First-principles data

r²SCAN+rVV10 gives RbPrTe4 (P4/nbm, No. 125) a maximum phonon wavenumber of 180 cm⁻¹, a mean phonon frequency of 92 cm⁻¹, a Debye temperature ΘD based on the mean phonon frequency ⟨ω⟩ of 176 K, a max. phononic bandgap width of 24 cm⁻¹, an E_ZPE of 17.1 meV atom⁻¹ and a constant-volume specific heat capacity at 298 K of 0.199 kJ/(kg K). r2SCAN gives Er2Al (Pnma, No. 62) an elastic stiffness C44 of 43.5 GPa, an elastic stiffness C55 of 25.4 GPa and an elastic stiffness C66 of 46.7 GPa. r2SCAN predicts that Zr2Pd9Sn (P4/mmm, No. 123) has a DOS at EF with SOC of 0.17 per eV per atom. MACE-MPA-0 (machine-learned potential) predicts that MgCdCuInSe4 (Cm, No. 8) has a polycrystalline transverse sound velocity of 1.804 km s⁻¹ and a Debye temperature from elastic constants of 201.0 K. r2SCAN predicts that Ca3Cu2Ga2 (Pbcm) has a mean atomic volume of 22.0 Å³ per atom. r2SCAN gives CaBe5P4 (P2/m) a theoretical density of 2.37 g/cm^3, a ΔE vs. competing phases of 17 meV atom⁻¹ and an atomization energy per atom of 4.04 eV per atom. r²SCAN+rVV10 gives SrAg2SnSe4 (I222, No. 23) a principal component of the electric field gradient at the silver site of -12.4 ×10²¹ V/m², a (Vxx − Vyy)/Vzz at the Ag site of 0.71, a principal component of the electric field gradient at the strontium site of -1.89 ×10²¹ V/m², a (Vxx − Vyy)/Vzz at the Sr site of 0.08, a size of the Sr NMR quadrupolar coupling CQ of 13.9 MHz and a highest Sr NQR frequency of 2.32 MHz. r2SCAN gives Ca4SeS3 (P4/mmm, No. 123) a pressure derivative of the band gap of -41.7 meV/GPa, a calculated hydrostatic deformation potential of the gap (dE_g/dlnV) of 2.44 eV, a calculated slope of the minimum direct gap vs. ln(V/V0) of 2.44 eV and a B of 58.6 GPa. r2SCAN gives SrFe2C2 (I4/mmm, No. 139) an elastic stiffness C11 of 259 GPa, an elastic stiffness C12 of 54.5 GPa, an elastic stiffness C13 of 37.7 GPa, an elastic stiffness C33 of 177 GPa, an elastic stiffness C44 of 35.5 GPa and an elastic stiffness C66 of 133 GPa. rMS-RPBEl gives Ca2RuH6 (Fm-3m, No. 225) a ΔHf of -0.55 eV per atom. r2SCAN predicts that the (10-11) surface of δ-WN (P-6m2) has a surface energy of 1.57 J/m2. r2SCAN gives ScCo2Ga3 (P6/mmm, No. 191) a minimum cobalt–gallium bond distance d_min of 2.44 Å and a minimum scandium–cobalt bond distance d_min of 2.94 Å. r2SCAN predicts that Na2OsO4 (P-62m, No. 189) has an effective mass of electrons in the (001) plane of 32 m_0 and an electron effective mass along the c axis of 6.4 m_0. r2SCAN gives TlYO3 (P-3c1) a magnetization M of 0.00 μB per atom. r²SCAN0 predicts that Bi2Mo3O12 (P2_1/c, No. 14) has a calculated band gap Eg of 4.85 eV. As measured, it has a band gap of 2.88 eV. r2SCAN predicts that ScRu on InAlAs2(001) has a γ_int of -0.48 J/m2. r2SCAN gives La3Pt2P4 (C2/m, No. 12) an absorption cross section per unit volume of a small sphere in water from 400 to 700 nm of 14 μm²/μm³ and an absorption cross section per unit volume of a small sphere in water from 700 to 1350 nm of 6.8 μm²/μm³. r²SCAN+rVV10 gives Ac2SeS2 (P-3m1) a formation energy relative to the convex hull of 23 meV atom⁻¹, an atomization energy per atom of 5.79 eV per atom, a theoretical density of 6.49 g/cm^3 and a ΔEf with SOC of -2.480 eV per atom. r2SCAN predicts that CaNi2Pt (R-3m, No. 166) has a ΔHf of -0.40 eV per atom. r2SCAN gives 2H-WTe2 (P63/mmc) a temperature derivative of the conduction band minimum energy at 300 K without thermal expansion of -0.21 meV/K, a CBM ZPR (fixed lattice) of -18 meV and an electron–phonon renormalisation of the conduction band minimum at 300 K with fixed lattice parameters of -67 meV. r2SCAN gives L12 LaPb3 (Pm-3m, No. 221) an electron–phonon mass-enhancement parameter λ of 0.88, a Σλ_ν/λ for the three lowest phonon branches (ν = 1–3) of 33 %, a superconducting critical temperature Tc of 3.7 K, an anisotropic superconducting transition temperature of 3.8 K, a McMillan superconducting critical temperature of 3.8 K and a critical temperature Tc estimated with the Allen–Dynes equation of 4.0 K. In experiments on it, the superconducting temperature is 4.05 K (Cu3Au type). PBEsol gives NbAs2 (C2/m) (+1% biaxial strain in the (001) plane) a lowest zone-centre optic mode frequency (negative when imaginary) of 130.7 cm⁻¹. r2SCAN gives NiPd5Se8 (F-43m, No. 216) a L* (CIELAB colour) of 79, a color coordinate a* of 9, a CIE b* of 3 and a C*ab of 10. r²SCAN+rVV10 gives AuI3 (P-1, No. 2) a formation energy relative to the convex hull of 7 meV atom⁻¹, an atomization energy per atom of 2.09 eV per atom, a theoretical density of 6.40 g/cm^3 and a ΔEf with SOC of -0.036 eV per atom.